Task: estimate the r²SCAN result for Sc6Ni2Cu (Immm).
Answer: resistivity times mean free path along worst axis 36.0 ×10⁻¹⁶ Ω m²

Q: What does r²SCAN give for TiPdSi (P21/m, #11)?
A: The resistivity times mean free path along worst axis is 66.7 ×10⁻¹⁶ Ω m².

Q: What does r²SCAN give for IrPt2Zn5 (I4/mmm, #139)?
A: The resistivity times mean free path along worst axis is 21.2 ×10⁻¹⁶ Ω m².

Task: estimate the r²SCAN result for Sc4Au5In (P4/mmm).
Answer: resistivity times mean free path along worst axis 15.7 ×10⁻¹⁶ Ω m²